Rb2Pb2Se3 [C2/c] | r²SCAN | net moment: 0.00 μB/formula unit
europium(III) tungstate (Eu2W3O12) [C2/c] | PBE+D3 (remark: D3 may have made this false) | net moment: 12.00 μB/formula unit